| Formula | Symmetry | Case | Functional | Remark | Result | experiment |
|---|---|---|---|---|---|---|
| LaScO<sub>3</sub>/Ba<sub>0.5</sub>Sr<sub>0.5</sub>Sn<sub>0.75</sub>Ge<sub>0.25</sub>O<sub>3</sub> interface, (001) orientation, at the in-plane lattice constant of LaScO<sub>3</sub> | - | - | a dielectric-dependent hybrid + spin-orbit coupling | this method failed a lab check: barrier for electrons | conduction-band offset (second layer minus the first layer) -3.433 eV | - |
| PtAu<sub>2</sub>In<sub>4</sub> | P-1 | - | DFT-r2SCAN | - | average Bader volume of Pt 23.6 Å³; average Bader volume of Au 25.3 Å³; average Bader volume of In 20.8 Å³ | - |
| YScSe<sub>3</sub> | C2/m | scandium vacancy, crystallographic site 2d, (x, y, z) = (0, 0.5, 0.5) | DFT-HSE06 | further charges may be stable | ε(3-/+) − E<sub>v</sub> 0.36 eV; E<sub>c</sub> − ε(3-/+) 1.08 eV | - |
| Pd<sub>5</sub>TeSe<sub>8</sub> | Cm | - | DFT-r2SCAN | - | electronic DOS at the Fermi energy 0.47 per eV per atom | - |
| Sr3Fe3TaSi2O14 | P321 | - | r2SCAN+U | - | principal EFG component V<sub>zz</sub> at the Sr site -2.32 ×10²¹ V/m²; electric field gradient asymmetry η at the strontium nucleus 0.77; Sr quadrupolar coupling magnitude 17.1 MHz; highest-frequency Sr NQR line 2.71 MHz; principal EFG component V<sub>zz</sub> at the Fe site -6.12 ×10²¹ V/m²; electric field gradient asymmetry η at the iron nucleus 0.00 | - |
| MgZn<sub>2</sub>WO<sub>6</sub> | R3 | - | DFT-r2SCAN | - | stiffness matrix element C<sub>15</sub> 1.4 GPa | - |
| rosiaite-type PbSb<sub>2</sub>O<sub>6</sub> | - | at a temperature of 300 K | DFT-r2SCAN | - | median free path of the heat carriers 11 nm; median group velocity of heat-carrying phonons 2.2 km/s; median τ of heat-carrying phonons 4.8 ps | - |
| marrite (AgPbAsS<sub>3</sub>) | - | - | DFT-HSE06 | - | calculated E<sub>gap</sub> 2.09 eV | - |
| Mg(BF<sub>4</sub>)<sub>2</sub> | C2/c | - | r2SCAN+rVV10 | - | B–F nearest-neighbor distance 1.34 Å; Mg–F nearest-neighbor distance 1.95 Å | - |
| CaLi<sub>4</sub>P<sub>2</sub> | Cmmm | - | PET-MAD-S 1.6 (machine-learned potential) | - | compression modulus 34 GPa | - |
| CaNiZn<sub>4</sub> | Pmma | - | DFT-r2SCAN | - | stiffness matrix element C<sub>44</sub> 37.3 GPa; stiffness matrix element C<sub>55</sub> 23.5 GPa; stiffness matrix element C<sub>66</sub> 51.7 GPa | - |
| VPdAsO | P4/nmm | - | r2SCAN + spin-orbit coupling | - | m<sub>orb</sub>(V) for M ∥ c -0.030 μB; m<sub>orb</sub>(As) for M ∥ c 0.002 μB; V orbital moment for magnetization along the a axis -0.032 μB; As orbital moment for magnetization along the a axis -0.001 μB | - |
| ZrSnTe<sub>4</sub>(110) surface | Imma | film 14.0 angstroms in thickness | DFT-HSE06 | - | calculated E<sub>gap</sub> 0.00 eV | - |
| B2 YMg | Pm-3m | - | DFT-PBE | - | G<sub>iso</sub> 21.1 GPa; Young's modulus of a randomly oriented polycrystal 54.1 GPa; isotropic Poisson's ratio 0.282; second-order elastic constant C<sub>11</sub> 52.7 GPa; second-order elastic constant C<sub>12</sub> 35.6 GPa; second-order elastic constant C<sub>13</sub> 35.6 GPa | shear modulus = 26.8 GPa (Voigt average from measured stiffnesses), C11 = 53.3 GPa, C12 = 36.4 GPa |
| MnGa2 | P4/mmm | - | r2SCAN+rVV10 | - | maximum atomic magnetic moment μ<sub>max</sub> 2.47 μB; magnetisation μ<sub>0M</sub> 0.00 T; abs((N_↑ − N_↓)/(N_↑ + N_↓)) at E<sub>F</sub> 0.00 %; energy change from FM to the most stable non-FM ordering -29 meV per magnetic atom | - |
| ordered Cd<sub>0.2</sub>Zn<sub>0.8</sub>O | I-4m2 | negative charge carriers (e⁻) | HSE06 + spin-orbit coupling | - | S (600 K, doping 1e+18 cm⁻³) -400 uV/K; S (600 K, doping 1e+19 cm⁻³) -211 uV/K; S (600 K, doping 1e+20 cm⁻³) -71 uV/K | - |